| Formula | Symmetry | Theory | Result |
|---|---|---|---|
| triclinic Li4PTe | P-1 | r2SCAN shifted to the HSE06 gap | refractive index n at 25° from [010] (λ = 589 nm) 2.54; refractive index at 589 nm at 43° to the c axis 2.57; index of refraction at 8° to the a-axis for a wavelength of 589 nm 3.24 |
| orthorhombic TiCs2S3 | Cmcm | r2SCAN+rVV10 shifted to the HSE06 gap | a-axis refractive index at 589 nm 2.25; index of refraction along b at a wavelength of 589 nm 2.34; refractive index along the c axis at 589 nm 3.04 |
| hexagonal BiRbCs2 | P63/mmc | r2SCAN+rVV10 shifted to the HSE06 gap | refractive index at 589 nm (E ⊥ c) 1.64; refractive index along the c axis at 589 nm 2.58 |
| rhombohedral Al4GdPr3O12 | R32 | r2SCAN shifted to the HSE06 gap | refractive index at 589 nm (E ⊥ c) 2.01; refractive index along the c axis at 589 nm 1.98 |
| monoclinic NpLiKCl5 | C2/c | r2SCAN+rVV10 shifted to the HSE06 gap | refractive index (589 nm, nearly ⊥ ab plane) 1.65; index of refraction along b at a wavelength of 589 nm 1.67; index of refraction at 7° to the a-axis for a wavelength of 589 nm 1.67 |
| monoclinic Ni2TeO3Cl2 | P21/m | r2SCAN+U+rVV10 shifted to the HSE06 gap | refractive index at 589 nm at 9° to the c axis 2.01; index of refraction along b at a wavelength of 589 nm 2.03; n (λ = 589 nm, E nearly ⊥ bc) 2.18 |
| rhombohedral RhAlF6 | R-3 | r2SCAN shifted to the HSE06 gap | refractive index at 589 nm (E ⊥ c) 1.62; refractive index along the c axis at 589 nm 1.64 |
| rhombohedral IrSr3NaO6 | R-3c | r2SCAN shifted to the HSE06 gap | refractive index at 589 nm (E ⊥ c) 1.63; refractive index along the c axis at 589 nm 1.35 |
| tetragonal BeNa2SiS4 | I-4 | r2SCAN shifted to the HSE06 gap | refractive index at 589 nm (E ⊥ c) 2.14; refractive index along the c axis at 589 nm 2.10 |
| Sr2InOsO6 | P21/c | r2SCAN shifted to the HSE06 gap | refractive index (589 nm, nearly ⊥ ab plane) 2.23; index of refraction at 32° to the a-axis for a wavelength of 589 nm 2.24; refractive index n at 32° from [010] (λ = 589 nm) 2.28 |
| rhombohedral CrY3Na4S8 | R-3m | r2SCAN shifted to the HSE06 gap | refractive index at 589 nm (E ⊥ c) 2.51; refractive index along the c axis at 589 nm 2.31 |
| trigonal OsCoPbO6 | P312 | r2SCAN+U shifted to the HSE06 gap | refractive index at 589 nm (E ⊥ c) 4.21; refractive index along the c axis at 589 nm 4.15 |
| trigonal V2NiCeO8 | P-3m1 | r2SCAN+U shifted to the HSE06 gap | refractive index at 589 nm (E ⊥ c) 2.15; refractive index along the c axis at 589 nm 2.30 |
| Na2PbUBr8 | P2/m | r2SCAN+U shifted to the HSE06 gap | index of refraction at 36° to the a-axis for a wavelength of 589 nm 1.86; principal refractive index at 589 nm approximately along b* 1.95; refractive index at 589 nm at 39° to the c axis 1.98 |
| monoclinic C12H9FN2O | Cc | r2SCAN+rVV10 shifted to the HSE06 gap | refractive index at 589 nm at 17° to the c axis 1.60; index of refraction along b at a wavelength of 589 nm 1.90; index of refraction at 41° to the a-axis for a wavelength of 589 nm 2.00 |
| rhombohedral InZnAsTe | R3m | r2SCAN+rVV10 shifted to the HSE06 gap | refractive index at 589 nm (E ⊥ c) 3.45; refractive index along the c axis at 589 nm 3.44 |
| Ag(C4H4N2)(NO2) | C2/c | r2SCAN+rVV10 shifted to the HSE06 gap | refractive index at 589 nm at 34° to the c axis 1.65; index of refraction along b at a wavelength of 589 nm 1.99; index of refraction at 40° to the a-axis for a wavelength of 589 nm 2.08 |
| trigonal ZrLiCsBr6 | P-31c | r2SCAN+rVV10 shifted to the HSE06 gap | refractive index at 589 nm (E ⊥ c) 1.87; refractive index along the c axis at 589 nm 1.86 |
| rhombohedral NbCu3TeSe3 | R3m | r2SCAN shifted to the HSE06 gap | refractive index at 589 nm (E ⊥ c) 3.13; refractive index along the c axis at 589 nm 3.24 |
| orthorhombic InSI | Pmmn | r2SCAN+rVV10 shifted to the HSE06 gap | a-axis refractive index at 589 nm 2.64; index of refraction along b at a wavelength of 589 nm 2.56; refractive index along the c axis at 589 nm 2.55 |
| monoclinic C12H10MnN2O6 | C2/c | r2SCAN+rVV10 shifted to the HSE06 gap | index of refraction at 29° to the a-axis for a wavelength of 589 nm 1.61; refractive index at 589 nm at 37° to the c axis 2.00; index of refraction along b at a wavelength of 589 nm 2.02 |
| trigonal C4H12Cl9NW3 | P-3m1 | r2SCAN+rVV10 shifted to the HSE06 gap | refractive index at 589 nm (E ⊥ c) 2.26; refractive index along the c axis at 589 nm 2.24 |
| tetragonal VLiCl2F4 | I4/mmm | r2SCAN+rVV10 shifted to the HSE06 gap | refractive index at 589 nm (E ⊥ c) 1.94; refractive index along the c axis at 589 nm 3.45 |
| triclinic C7H13ClOPdS | P-1 | r2SCAN+rVV10 shifted to the HSE06 gap | index of refraction at 28° to the a-axis for a wavelength of 589 nm 1.76; refractive index n at 20° from [010] (λ = 589 nm) 1.93; refractive index at 589 nm at 49° to the c axis 1.96 |